formula & method & remark & result & experiment \\
\hline
LaScO$_3$/K$_x$Ag$_{1-x}$TaO$_3$ (x = 0.5), coherently strained to (001)-oriented NdScO$_3$ & a dielectric-dependent hybrid + SOC & this method failed a lab check: barrier for electrons & conduction-band edge of K$_{0.5}$Ag$_{0.5}$TaO$_3$ above that of LaScO$_3$ -2.370 eV & - \\
GaAs/Al$_x$Ga$_{1-x}$As (x = 0.5), coherently strained to (110)-oriented GaAs & HSE06 + SOC & - & conduction-band edge of Al$_{0.5}$Ga$_{0.5}$As above that of GaAs 0.353 eV; valence-band edge of GaAs above that of Al$_{0.5}$Ga$_{0.5}$As 0.285 eV; computed E$_g$(GaAs) 1.304 eV; computed E$_g$(Al$_{0.5}$Ga$_{0.5}$As) 1.943 eV & the interface of GaAs with Ga0.5Al0.5As: valence band offset = 210 meV (in size, deduced from two-dimensional hole gas at modulation-doped heterojunction) \\
InAs$_{1-x}$P$_x$ (x = 0.875)/In$_x$Ga$_{1-x}$As (x = 0.375), coherently strained to (001)-oriented InP & HSE06 + SOC & - & conduction-band edge of In$_{0.375}$Ga$_{0.625}$As above that of InAs$_{0.125}$P$_{0.875}$ -0.236 eV; valence-band edge of InAs$_{0.125}$P$_{0.875}$ above that of In$_{0.375}$Ga$_{0.625}$As -0.396 eV; computed E$_g$(InAs$_{0.125}$P$_{0.875}$) 1.234 eV; computed E$_g$(In$_{0.375}$Ga$_{0.625}$As) 0.602 eV & - \\
GaSb/InAs, coherently strained to (001)-oriented In$_{0.0625}$Al$_{0.9375}$Sb & HSE06 + SOC & - & conduction-band edge of InAs above that of GaSb -0.789 eV; valence-band edge of GaSb above that of InAs 0.511 eV; computed E$_g$(GaSb) 0.417 eV; computed E$_g$(InAs) 0.139 eV & the interface of GaSb with InAs: conduction band offset = 0.88 eV (in size), valence band offset = 0.51 eV (GaSb's edge is the higher, (001) face) \\
Cd0.625Mg0.375Se/CdSe0.8125Te0.1875 on Hg0.5625Cd0.4375Se(001) & HSE06 + SOC & - & conduction-band edge of CdSe$_{0.8125}$Te$_{0.1875}$ above that of Cd$_{0.625}$Mg$_{0.375}$Se -0.340 eV; valence-band edge of Cd$_{0.625}$Mg$_{0.375}$Se above that of CdSe$_{0.8125}$Te$_{0.1875}$ -0.474 eV; computed E$_g$(Cd$_{0.625}$Mg$_{0.375}$Se) 2.016 eV; computed E$_g$(CdSe$_{0.8125}$Te$_{0.1875}$) 1.202 eV & - \\
In$_{0.5}$Al$_{0.0625}$Ga$_{0.4375}$As/Al$_{0.3125}$Ga$_{0.6875}$As$_{0.4375}$Sb$_{0.5625}$, coherently strained to (001)-oriented InP & HSE06 + SOC & - & conduction-band edge of Al$_{0.3125}$Ga$_{0.6875}$As$_{0.4375}$Sb$_{0.5625}$ above that of In$_{0.5}$Al$_{0.0625}$Ga$_{0.4375}$As 0.745 eV; valence-band edge of In$_{0.5}$Al$_{0.0625}$Ga$_{0.4375}$As above that of Al$_{0.3125}$Ga$_{0.6875}$As$_{0.4375}$Sb$_{0.5625}$ -0.359 eV; computed E$_g$(In$_{0.5}$Al$_{0.0625}$Ga$_{0.4375}$As) 0.742 eV; computed E$_g$(Al$_{0.3125}$Ga$_{0.6875}$As$_{0.4375}$Sb$_{0.5625}$) 1.13 eV & - \\
GaAs/AlAs$_{1-x}$P$_x$ (x = 0.4375), coherently strained to (110)-oriented GaAs & HSE06 + SOC & - & conduction-band edge of AlAs$_{0.5625}$P$_{0.4375}$ above that of GaAs -0.045 eV; valence-band edge of GaAs above that of AlAs$_{0.5625}$P$_{0.4375}$ 0.730 eV; computed E$_g$(GaAs) 1.304 eV; computed E$_g$(AlAs$_{0.5625}$P$_{0.4375}$) 1.989 eV & - \\
Si$_{1-x}$Ge$_x$ (x = 0.34375)/Si, coherently strained to (110)-oriented Si$_{0.75}$Ge$_{0.25}$ & HSE06 + SOC & - & conduction-band edge of Si above that of Si$_{0.65625}$Ge$_{0.34375}$ -0.175 eV; valence-band edge of Si$_{0.65625}$Ge$_{0.34375}$ above that of Si 0.252 eV; computed E$_g$(Si$_{0.65625}$Ge$_{0.34375}$) 0.975 eV; computed E$_g$(Si) 1.052 eV & - \\
SrHf$_x$Sn$_{1-x}$O$_3$ (x = 0.75)/PbHf$_x$Sn$_{1-x}$O$_3$ (x = 0.25), coherently strained to (001)-oriented BaZr$_{0.75}$Sn$_{0.25}$O$_3$ & a dielectric-dependent hybrid + SOC & this method failed a lab check: barrier for electrons & conduction-band edge of PbHf$_{0.25}$Sn$_{0.75}$O$_3$ above that of SrHf$_{0.75}$Sn$_{0.25}$O$_3$ -1.927 eV & - \\
Si$_{1-x}$Ge$_x$ (x = 0.53125)/Si, coherently strained to (001)-oriented Si$_{0.75}$Ge$_{0.25}$ & HSE06 + SOC & - & conduction-band edge of Si above that of Si$_{0.46875}$Ge$_{0.53125}$ -0.344 eV; valence-band edge of Si$_{0.46875}$Ge$_{0.53125}$ above that of Si 0.426 eV; computed E$_g$(Si$_{0.46875}$Ge$_{0.53125}$) 0.879 eV; computed E$_g$(Si) 0.961 eV & - \\
Ge/Si$_{0.34375}$Ge$_{0.59375}$Sn$_{0.0625}$, coherently strained to (001)-oriented Ge & HSE06 + SOC & - & conduction-band edge of Si$_{0.34375}$Ge$_{0.59375}$Sn$_{0.0625}$ above that of Ge -0.076 eV; valence-band edge of Ge above that of Si$_{0.34375}$Ge$_{0.59375}$Sn$_{0.0625}$ 0.180 eV; computed E$_g$(Ge) 0.716 eV; computed E$_g$(Si$_{0.34375}$Ge$_{0.59375}$Sn$_{0.0625}$) 0.819 eV & - \\
Cd$_x$Mg$_{1-x}$Se (x = 0.1875)/Hg$_{0.4375}$Cd$_{0.5625}$S$_{0.9375}$Te$_{0.0625}$, coherently strained to (001)-oriented InP & HSE06 + SOC & - & conduction-band edge of Hg$_{0.4375}$Cd$_{0.5625}$S$_{0.9375}$Te$_{0.0625}$ above that of Cd$_{0.1875}$Mg$_{0.8125}$Se -1.39 eV; valence-band edge of Cd$_{0.1875}$Mg$_{0.8125}$Se above that of Hg$_{0.4375}$Cd$_{0.5625}$S$_{0.9375}$Te$_{0.0625}$ -0.564 eV; computed E$_g$(Cd$_{0.1875}$Mg$_{0.8125}$Se) 3.01 eV; computed E$_g$(Hg$_{0.4375}$Cd$_{0.5625}$S$_{0.9375}$Te$_{0.0625}$) 1.06 eV & - \\
LaScO$_3$/La$_{0.5}$Y$_{0.5}$Sc$_{0.5}$In$_{0.5}$O$_3$, coherently strained to (001)-oriented KTaO$_3$ & a dielectric-dependent hybrid + SOC & this method failed a lab check: barrier for electrons & conduction-band edge of La$_{0.5}$Y$_{0.5}$Sc$_{0.5}$In$_{0.5}$O$_3$ above that of LaScO$_3$ 0.214 eV & - \\
β-Al$_x$In$_{1-x}$GaO$_3$ (x = 0.5)/β-AlIn$_x$Ga$_{1-x}$O$_3$ (x = 0.5), coherently strained to ($\bar{2}$01)-oriented β-Al$_{0.25}$In$_{0.25}$Ga$_{1.5}$O$_3$ & a dielectric-dependent hybrid + SOC & - & conduction-band edge of β-AlIn$_{0.5}$Ga$_{0.5}$O$_3$ above that of β-Al$_{0.5}$In$_{0.5}$GaO$_3$ 0.194 eV; computed E$_g$(β-Al$_{0.5}$In$_{0.5}$GaO$_3$) 4.75 eV; computed E$_g$(β-AlIn$_{0.5}$Ga$_{0.5}$O$_3$) 5.14 eV & - \\
Zn$_{0.3125}$Mg$_{0.6875}$S$_{0.9375}$Te$_{0.0625}$/Hg$_{0.0625}$Mg$_{0.9375}$S$_{0.9375}$Te$_{0.0625}$, coherently strained to (001)-oriented GaAs & HSE06 + SOC & - & conduction-band edge of Hg$_{0.0625}$Mg$_{0.9375}$S$_{0.9375}$Te$_{0.0625}$ above that of Zn$_{0.3125}$Mg$_{0.6875}$S$_{0.9375}$Te$_{0.0625}$ -0.349 eV; valence-band edge of Zn$_{0.3125}$Mg$_{0.6875}$S$_{0.9375}$Te$_{0.0625}$ above that of Hg$_{0.0625}$Mg$_{0.9375}$S$_{0.9375}$Te$_{0.0625}$ 0.155 eV; computed E$_g$(Zn$_{0.3125}$Mg$_{0.6875}$S$_{0.9375}$Te$_{0.0625}$) 3.323 eV; computed E$_g$(Hg$_{0.0625}$Mg$_{0.9375}$S$_{0.9375}$Te$_{0.0625}$) 3.129 eV & - \\
In0.25Al0.75As/In0.5Ga0.5As on InP(001) & HSE06 + SOC & - & conduction-band edge of In$_{0.5}$Ga$_{0.5}$As above that of In$_{0.25}$Al$_{0.75}$As -0.780 eV; valence-band edge of In$_{0.25}$Al$_{0.75}$As above that of In$_{0.5}$Ga$_{0.5}$As -0.321 eV; computed E$_g$(In$_{0.25}$Al$_{0.75}$As) 1.75 eV; computed E$_g$(In$_{0.5}$Ga$_{0.5}$As) 0.652 eV & - \\
BaZrO$_3$/Sr$_{0.5}$Pb$_{0.5}$Zr$_{0.75}$Sn$_{0.25}$O$_3$, coherently strained to (001)-oriented Sr$_{0.5}$Pb$_{0.5}$Zr$_{0.75}$Sn$_{0.25}$O$_3$ & a dielectric-dependent hybrid + SOC & this method failed a lab check: barrier for electrons & conduction-band edge of Sr$_{0.5}$Pb$_{0.5}$Zr$_{0.75}$Sn$_{0.25}$O$_3$ above that of BaZrO$_3$ 0.178 eV & - \\
Al$_x$Ga$_{1-x}$Sb (x = 0.1875)/GaSb, coherently strained to (001)-oriented AlAs$_{0.0625}$Sb$_{0.9375}$ & HSE06 + SOC & - & conduction-band edge of GaSb above that of Al$_{0.1875}$Ga$_{0.8125}$Sb -0.127 eV; valence-band edge of Al$_{0.1875}$Ga$_{0.8125}$Sb above that of GaSb -0.096 eV; computed E$_g$(Al$_{0.1875}$Ga$_{0.8125}$Sb) 0.765 eV; computed E$_g$(GaSb) 0.542 eV & - \\
In$_{0.25}$Al$_{0.375}$Ga$_{0.375}$P/In$_{0.625}$Al$_{0.25}$Ga$_{0.125}$P, coherently strained to (001)-oriented GaAs & HSE06 + SOC & - & conduction-band edge of In$_{0.625}$Al$_{0.25}$Ga$_{0.125}$P above that of In$_{0.25}$Al$_{0.375}$Ga$_{0.375}$P 0.159 eV; valence-band edge of In$_{0.25}$Al$_{0.375}$Ga$_{0.375}$P above that of In$_{0.625}$Al$_{0.25}$Ga$_{0.125}$P -0.038 eV; computed E$_g$(In$_{0.25}$Al$_{0.375}$Ga$_{0.375}$P) 1.982 eV; computed E$_g$(In$_{0.625}$Al$_{0.25}$Ga$_{0.125}$P) 2.103 eV & - \\
ZnS$_{1-x}$Te$_x$ (x = 0.625)/Hg$_{0.375}$Mg$_{0.625}$S$_{0.8125}$Te$_{0.1875}$, coherently strained to (001)-oriented InP & HSE06 + SOC & - & conduction-band edge of Hg$_{0.375}$Mg$_{0.625}$S$_{0.8125}$Te$_{0.1875}$ above that of ZnS$_{0.375}$Te$_{0.625}$ -0.771 eV; valence-band edge of ZnS$_{0.375}$Te$_{0.625}$ above that of Hg$_{0.375}$Mg$_{0.625}$S$_{0.8125}$Te$_{0.1875}$ 0.749 eV; computed E$_g$(ZnS$_{0.375}$Te$_{0.625}$) 1.85 eV; computed E$_g$(Hg$_{0.375}$Mg$_{0.625}$S$_{0.8125}$Te$_{0.1875}$) 1.83 eV & - \\
GaAs$_{1-x}$Sb$_x$ (x = 0.4375)/Al$_x$Ga$_{1-x}$As (x = 0.0625), coherently strained to (001)-oriented GaAs & HSE06 + SOC & - & conduction-band edge of Al$_{0.0625}$Ga$_{0.9375}$As above that of GaAs$_{0.5625}$Sb$_{0.4375}$ -0.117 eV; valence-band edge of GaAs$_{0.5625}$Sb$_{0.4375}$ above that of Al$_{0.0625}$Ga$_{0.9375}$As 0.624 eV; computed E$_g$(GaAs$_{0.5625}$Sb$_{0.4375}$) 0.866 eV; computed E$_g$(Al$_{0.0625}$Ga$_{0.9375}$As) 1.37 eV & - \\
SrTiO$_3$/SrGeO$_3$, coherently strained to (001)-oriented La$_{0.5}$Y$_{0.5}$GaO$_3$ & a dielectric-dependent hybrid + SOC & this method failed a lab check: barrier for electrons & conduction-band edge of SrGeO$_3$ above that of SrTiO$_3$ -1.31 eV & - \\
GaAs/In$_{0.25}$Al$_{0.125}$Ga$_{0.625}$As$_{0.375}$P$_{0.625}$, coherently strained to (001)-oriented GaAs & HSE06 + SOC & - & conduction-band edge of In$_{0.25}$Al$_{0.125}$Ga$_{0.625}$As$_{0.375}$P$_{0.625}$ above that of GaAs 0.239 eV; valence-band edge of GaAs above that of In$_{0.25}$Al$_{0.125}$Ga$_{0.625}$As$_{0.375}$P$_{0.625}$ 0.287 eV; computed E$_g$(GaAs) 1.30 eV; computed E$_g$(In$_{0.25}$Al$_{0.125}$Ga$_{0.625}$As$_{0.375}$P$_{0.625}$) 1.83 eV & - \\
Ba$_{0.5}$Sr$_{0.5}$Hf$_{0.5}$Ti$_{0.5}$O$_3$/AgNbO$_3$, coherently strained to (001)-oriented Ba$_{0.5}$Sr$_{0.5}$Hf$_{0.5}$Ti$_{0.5}$O$_3$ & a dielectric-dependent hybrid + SOC & this method failed a lab check: barrier for electrons & conduction-band edge of AgNbO$_3$ above that of Ba$_{0.5}$Sr$_{0.5}$Hf$_{0.5}$Ti$_{0.5}$O$_3$ -1.239 eV & - \\